Computed values

When CrLi$_{3}$F$_{6}$ (Fm$\bar{3}$m, no. 225) is calculated with r²SCAN+U, the crystallographic density D$_{x}$ is 2.82 g/cm^3.

We ran r2SCAN on SnCaRb$_{2}$F$_{6}$ (Fm$\bar{3}$m, no. 225) and found that its crystallographic density D$_{x}$ is 3.86 g/cm^3, its decomposition energy (negative if stable) is 92 meV per atom and its cohesive energy is 4.33 eV atom⁻¹.

We ran LAK on InCuO$_{2}$ (P4mm, no. 99) and found that its electronic density of states near the Fermi level (within about 0.2 eV) is 0.357 states/eV per atom and its Fermi-surface average of v$_{F}$ is 5.005 10⁵ m/s.

We ran r²SCAN+rVV10 on KMn2SbO (I4mm) and found that its formation energy is -0.84 eV atom⁻¹.